First-principles data

Task: estimate the G0W0+BSE result for RbPtO6I in P312, no. 149.
Answer: energy of the lowest bright exciton 3.346 eV